Simulation summary

beta2-Na₂UF₆ / PBEsol+U / volume of the conventional unit cell (9 atoms) 115.7 Å³
HgGe$_{2}$Bi$_{2}$ in I4/mmm / r2SCAN+rVV10 / volume of the conventional unit cell (Z = 2) 295.0 Å³
HfRhSi$_{2}$ in Pmn2$_{1}$ / HSE06 / volume of the conventional unit cell 119.2 Å³ / number of atoms in the cell 8
LiPdAl$_{2}$ in Fm-3m / r²SCAN / volume of the conventional unit cell (16 atoms) 222.9 Å³
Hf$_{5}$Co in P4/mmm / AM05 / volume of the conventional unit cell (Z = 1) 115.0 Å³
AlGa3N2AsSb in Pmm2 / PET-MAD-S 1.6 (machine-learned potential) / volume of the conventional unit cell 138.7 Å³ / number of formula units Z 1
ScNbN$_{2}$Br$_{2}$ in P-6m2 / rSCAN / volume of the conventional unit cell 113.2 Å³ / number of formula units Z 1
Cd4Zn4SeS7 in P1 / r2SCAN+rVV10 / volume of the conventional unit cell 357.9 Å³ / number of atoms in the cell 16
CaY2Cu3Si3 in P3m1 / r²SCAN / volume of the conventional unit cell 172.3 Å³ / number of atoms in the cell 9
HoCd$_{2}$ in P6/mmm / GGA-PBEsol / volume of the conventional unit cell 70.82 Å³ / number of formula units Z 1
WO3 in R3 / r²SCAN / volume of the conventional unit cell (hexagonal axes, 48 atoms) 814.6 Å³
Sc5Ge3 in P63/mcm / revTPSS / volume of the conventional unit cell (Z = 2) 316.0 Å³